With DFT-r2SCAN, we obtain for ZrMo3S5Te3 (space group P3m1, no. 156) (remark: another spin order may be lower) a magnetic moment per formula unit of 0.80 μB.

Calculations on Co5In2Ni (space group Cm, no. 8) with DFT-r2SCAN (remark: another spin order may be lower) yield a total spin moment per formula unit of 9.72 μB.

With r²SCANh, we obtain for orthorhombic ZnSnN2 (space group Pna21) a magnetic moment of 0.00 μB per formula unit.

With DFT-r2SCAN, we obtain for As4SeS4 (space group C2/c, no. 15) a total magnetic moment per formula unit of 0.00 μB.

With r²SCAN+rVV10, we obtain for Na3Cu4S4 (space group P2/m, no. 10) a magnetic moment of 0.00 μB per formula unit.

Calculations on FeBC (space group P-6m2, no. 187) with DFT-PBEsol (remark: another spin order may be lower) yield a total magnetic moment of 2.71 μB per formula unit.

Calculations on V11CoB8 (space group P2/m, no. 10) with DFT-PBE (remark: another spin order may be lower) yield a net moment per formula unit of 1.96 μB.

Calculations on Sn3O4 (space group P21/c, no. 14) with DFT-r2SCAN yield a net moment of 0.00 μB per formula unit.